First-principles data

crystal	symmetry	theory	mean electron mass by G0W0 [mₑ]
AgIn$_{2}$AsS$_{2}$	I-4m2	G₀W₀@r2SCAN, with spin-orbit coupling where it matters, averaged at 300 K, over all directions	0.096